At the r2SCAN with spin–orbit coupling level, n-type conduction in rhombohedral gallium sesquisulfide (space group R$\bar{3}$m) (remark: The undoped crystal's own electrons and holes change the coefficient by 10 μV/K or more up to 10¹⁸ per cm³ at 600 K and up to 10¹⁹ at 900 K, and the second set's often at heavier doping and lower temperature too. Those values hang on the gap, and on giving electrons and holes the same relaxation time. r2SCAN usually makes a gap too narrow) shows a thermopower S with 1e+18 carriers/cm³ at 300 K of -428 μV K⁻¹, a thermopower S with 1e+19 carriers/cm³ at 300 K of -236 μV K⁻¹, a thermopower S with 1e+20 carriers/cm³ at 300 K of -83 μV K⁻¹ and a thermopower S with 1e+21 carriers/cm³ at 300 K of -27 μV K⁻¹.